Simulation summary

Experimentally, VC0.5 (alloy, orthorhombic, Pbcn) has a Debye temperature of 490 K (calorimetric).
Q: What does r²SCAN give for orthorhombic divanadium carbide?
A: The highest phonon frequency is 742 cm-1, the mean phonon frequency is 395 cm-1, the Debye temperature of the mean phonon frequency is 757 K, the widest phonon gap is 213 cm-1, the zero point energy is 73.4 meV/atom and the isochoric specific heat at 298 K is 0.481 J/(g K).

Task: estimate the r²SCAN+rVV10 result for KLiTe (P4/nmm).
Answer: highest phonon frequency 348 cm-1, highest longitudinal phonon frequency at gamma 348 cm-1, mean phonon frequency 158 cm-1, Debye temperature of the mean phonon frequency 302 K, widest phonon gap 110 cm-1 and zero point energy 29.3 meV/atom

Task: estimate the r²SCAN+rVV10 result for cesium hexachloroplumbate(IV) (Fm-3m).
Answer: highest phonon frequency 284 cm-1, highest longitudinal phonon frequency at gamma 280 cm-1, mean phonon frequency 125 cm-1, Debye temperature of the mean phonon frequency 240 K, widest phonon gap 64 cm-1 and zero point energy 23.3 meV/atom

Task: estimate the r²SCAN result for Sm3RuO7 (Amm2).
Answer: highest phonon frequency 763 cm-1, mean phonon frequency 322 cm-1, Debye temperature of the mean phonon frequency 617 K, widest phonon gap 0 cm-1, zero point energy 59.8 meV/atom and isochoric specific heat at 298 K 0.329 J/(g K)

Experimentally, Cu2S (α, orthorhombic) has a Debye temperature of 300 K.
Task: estimate the r²SCAN result for copper(I) sulfide (P43212).
Answer: highest phonon frequency 326 cm-1, highest longitudinal phonon frequency at gamma 326 cm-1, mean phonon frequency 169 cm-1, Debye temperature of the mean phonon frequency 325 K, widest phonon gap 25 cm-1 and zero point energy 31.5 meV/atom

Task: estimate the r²SCAN result for MgGaRhO4 (Imma).
Answer: highest phonon frequency 739 cm-1, highest longitudinal phonon frequency at gamma 739 cm-1, mean phonon frequency 405 cm-1, Debye temperature of the mean phonon frequency 778 K, widest phonon gap 0 cm-1 and zero point energy 75.4 meV/atom

Task: estimate the r²SCAN result for YSc(BO3)2 (R-3).
Answer: highest phonon frequency 1380 cm-1, highest longitudinal phonon frequency at gamma 1380 cm-1, mean phonon frequency 520 cm-1, Debye temperature of the mean phonon frequency 997 K, widest phonon gap 273 cm-1 and zero point energy 96.6 meV/atom

Task: estimate the r²SCAN result for delta-Y2S3 (P21/m).
Answer: highest phonon frequency 365 cm-1, highest longitudinal phonon frequency at gamma 365 cm-1, mean phonon frequency 196 cm-1, Debye temperature of the mean phonon frequency 377 K, widest phonon gap 0 cm-1 and zero point energy 36.5 meV/atom

Task: estimate the r²SCAN result for Ba3Te2O9 (R-3c).
Answer: highest phonon frequency 755 cm-1, highest longitudinal phonon frequency at gamma 755 cm-1, mean phonon frequency 321 cm-1, Debye temperature of the mean phonon frequency 616 K, widest phonon gap 68 cm-1 and zero point energy 59.8 meV/atom

Q: What does r²SCAN give for MgGaAlO4 (P4122)?
A: The highest phonon frequency is 834 cm-1, the highest longitudinal phonon frequency at gamma is 834 cm-1, the mean phonon frequency is 435 cm-1, the Debye temperature of the mean phonon frequency is 835 K, the widest phonon gap is 9 cm-1 and the zero point energy is 80.9 meV/atom.

Task: estimate the r²SCAN+rVV10 result for YCuMnTe3 (Cmcm) (remark: may be too low, without LO-TO splitting).
Answer: highest phonon frequency 218 cm-1

Q: What does r²SCAN+U give for double perovskite Ba2MnMoO6?
A: The highest phonon frequency is 775 cm-1, the mean phonon frequency is 289 cm-1, the Debye temperature of the mean phonon frequency is 555 K, the widest phonon gap is 98 cm-1, the zero point energy is 53.8 meV/atom and the isochoric specific heat at 298 K is 0.395 J/(g K).

Task: estimate the r²SCAN result for Sr3CrN3 (P63/m) (remark: may be too low, without LO-TO splitting).
Answer: highest phonon frequency 851 cm-1

Task: estimate the r²SCAN+U result for NaCrF6 (Pnma).
Answer: highest phonon frequency 786 cm-1, highest longitudinal phonon frequency at gamma 786 cm-1, mean phonon frequency 303 cm-1, Debye temperature of the mean phonon frequency 582 K, widest phonon gap 157 cm-1 and zero point energy 56.4 meV/atom

Q: What does r²SCAN+U give for Sr2InMoO6 (P21/c)?
A: The highest phonon frequency is 784 cm-1, the mean phonon frequency is 304 cm-1, the Debye temperature of the mean phonon frequency is 584 K, the widest phonon gap is 78 cm-1, the zero point energy is 56.6 meV/atom and the isochoric specific heat at 298 K is 0.422 J/(g K).

Task: estimate the r²SCAN result for LaBiV2O8 (I-4m2).
Answer: highest phonon frequency 937 cm-1, highest longitudinal phonon frequency at gamma 937 cm-1, mean phonon frequency 354 cm-1, Debye temperature of the mean phonon frequency 678 K, widest phonon gap 262 cm-1 and zero point energy 65.8 meV/atom

Task: estimate the r²SCAN+U result for nickel hexafluorosilicate (R-3).
Answer: highest phonon frequency 854 cm-1, highest longitudinal phonon frequency at gamma 851 cm-1, mean phonon frequency 380 cm-1, Debye temperature of the mean phonon frequency 730 K, widest phonon gap 97 cm-1 and zero point energy 70.7 meV/atom

Task: estimate the r²SCAN+rVV10 result for SiAs4Se8 (F-43m).
Answer: highest phonon frequency 391 cm-1, highest longitudinal phonon frequency at gamma 389 cm-1, mean phonon frequency 147 cm-1, Debye temperature of the mean phonon frequency 282 K, widest phonon gap 126 cm-1 and zero point energy 27.4 meV/atom

Task: estimate the r²SCAN result for BaPdV2O8 (P-3).
Answer: highest phonon frequency 954 cm-1, highest longitudinal phonon frequency at gamma 954 cm-1, mean phonon frequency 391 cm-1, Debye temperature of the mean phonon frequency 751 K, widest phonon gap 186 cm-1 and zero point energy 72.8 meV/atom

Q: What does r²SCAN give for SrTaAsO6 (P312)?
A: The highest phonon frequency is 771 cm-1, the mean phonon frequency is 381 cm-1, the Debye temperature of the mean phonon frequency is 731 K, the widest phonon gap is 56 cm-1, the zero point energy is 70.9 meV/atom and the isochoric specific heat at 298 K is 0.376 J/(g K).

Q: What does r²SCAN+rVV10 give for BaSb3 (C2/m)?
A: The highest phonon frequency is 170 cm-1, the mean phonon frequency is 97 cm-1, the Debye temperature of the mean phonon frequency is 185 K, the widest phonon gap is 18 cm-1, the zero point energy is 18.0 meV/atom and the isochoric specific heat at 298 K is 0.194 J/(g K).

Q: What does r²SCAN+U give for CoAuO2 (R-3m)?
A: The highest phonon frequency is 699 cm-1, the highest longitudinal phonon frequency at gamma is 699 cm-1, the mean phonon frequency is 385 cm-1, the Debye temperature of the mean phonon frequency is 740 K, the widest phonon gap is 47 cm-1 and the zero point energy is 71.7 meV/atom.

Q: What does r²SCAN give for ordered BeSe0.5S0.5 (P-4m2)?
A: The highest phonon frequency is 647 cm-1, the mean phonon frequency is 363 cm-1, the Debye temperature of the mean phonon frequency is 697 K, the widest phonon gap is 137 cm-1, the zero point energy is 67.5 meV/atom and the isochoric specific heat at 298 K is 0.587 J/(g K).

Q: What does r²SCAN give for AgMnIn4S8 (R3m) (remark: may be too low, without LO-TO splitting)?
A: The highest phonon frequency is 357 cm-1.